compound	space group	theory	Sommerfeld coefficient [mJ/(mol K²)]
Er2RuAu3Sn2	P-4m2	PBEsol+DMFT	15.576
VS2	P6_3/mmc	PBEsol+DMFT	8.736
ScHfRuIn	P4mm	PBEsol+DMFT	3.012
Ag2CuAlS4	I-4	PBEsol+DMFT	18.736